r²SCAN+U, with HSE06's ε∞ gives La3SmCr4O12 in Pm a max. k_t² of 0.1 %, a highest longitudinal piezoelectric g constant of 5.9 mV m/N, a (e31,f²/ε)_max of 0.1 GPa and a highest piezoelectric coupling k² for thickness-shear vibration of 0.1 %.